First-principles data

PBE run on Ta2Ag (Cmmm) finished: volume of the unit cell (12 atoms) = 215.6 Å³
HSE06 run on Ca₃Cu₂FeO₆ (C2/m) finished: unit cell volume = 285.8 Å³, number of formula units Z = 2
r2SCAN run on LaSi₃Ti (P6₃/mmc) finished: cell volume V = 193.2 Å³, number of formula units Z = 2
r2SCAN run on Co₃CuIn₂Ti₂ (Pn3̄m) finished: conventional cell volume (16 atoms) = 229.4 Å³, volume per atom = 14.34 Å³